First-principles data

Calculations on ordered inverse spinel Mn₂TiO₄ with r²SCAN+U and HSE06 yield a highest polar longitudinal frequency of 704 cm-1.
With PBEsol+DMFT, we obtain for Mn₃P (manganese phosphide) (Cmcm) (uniaxial strain ε = -1.6% along [010]) a largest lasting moment of a d shell in the paramagnet of 1.738 μB, a largest instantaneous moment of a d shell of 2.544 μB and a mass enhancement of the quasiparticles of 3.602.
Calculations on intermetallic CoTi (P4/mmm) (in the CoMn lattice) with DFT (r2SCAN) yield a highest zone-centre vibration of the computed cell of 354.1 cm⁻¹ and a largest spin moment on one atom of 1.155 μB.
With DFT (r2SCAN), we obtain for A15 Ta₃Pt a states at Fermi level with spin-orbit coupling of 1.10 per eV per atom and a cohesive energy with spin-orbit coupling of 7.40 eV/atom.
Calculations on intermetallic LuMn₆Al₆ (Imm2) with DFT (r2SCAN) yield a root-mean-square Fermi velocity of 2.03 10⁵ m/s.
Calculations on ScMoN₂ (scandium molybdenum nitride) (Pmm2) (in the VMoN₂ lattice) with DFT (r2SCAN) yield a calculated band gap of 0.00 eV.
Calculations on conduction electrons in intermetallic TiIrZnAl (F4̄3m) with HSE06 + spin-orbit coupling yield a highest power factor over relaxation time (300 K) of 17 ×10¹⁰ W/(m K² s), a highest power factor over relaxation time (600 K) of 51 ×10¹⁰ W/(m K² s) and a highest power factor over relaxation time (900 K) of 83 ×10¹⁰ W/(m K² s).
With r²SCAN+rVV10, we obtain for NbO2I (Pnma) (at 300 K) a cubic forces at classical thermal displacements percent of harmonic of 14, a four phonon percent of heat carrying phonons scattering of 7 and a tunnelling percent of conductivity of 2.